| crystal | space group | method | shear modulus [GPa] | Young's modulus [GPa] |
|---|---|---|---|---|
| monoclinic B₂C₃Mo₇ | C2/m | DFT-r2SCAN | 158.5 | 407 |